formula  symmetry  case  method  remark  transition level above valence band (+1/0) [eV]  transition level below conduction band (+1/0) [eV]  transition level above valence band (0/-1) [eV]  transition level below conduction band (0/-1) [eV]
ZrSi₂O₆  C2/c, no. 15  Cl dopant on an O site (ClO), crystallographic site 8f, atomic coordinates (0.14, 0.26, 0.21)  HSE06  further charges may be stable  5.24  1.54  5.63  1.16